Simulation summary

Within r2SCAN+rVV10, VTeSe₄ (C2/m, #12) is found to have a mean atomic volume of 24.3 Å3/atom.